First-principles data

## orthorhombic perovskite-type LaGaO3(120)/TiN(001) interface
r²SCAN+rVV10 results
remark: this method failed its lab check
work of interfacial separation per unit area: 1.09 J/m2
work of adhesion (capped at twice the metal surface energy): 1.09 J/m2
contact angle (CA): 113 deg

## film of cubic SiC2N4(111) on apatite Ca5P3O12F(0001)
r²SCAN+rVV10 results
interface separation energy: 0.86 J/m2
minimum distance across the interface d_min: 1.64 angstrom
interface dipole (ID): 0.85 eV

## film of cubic NaF(100) on rhombohedral ZnPdF6(12-32)
r²SCAN+rVV10 results
interface separation energy: 0.465 J/m2
minimum distance across the interface d_min: 1.89 angstrom
interface dipole (ID): -2.11 eV

## R3m NiS(02-21) on R-3m Bi2Se3(0001)
r²SCAN+rVV10 results
remark: this method failed a lab check: work of separation
interface separation energy: 0.41 J/m2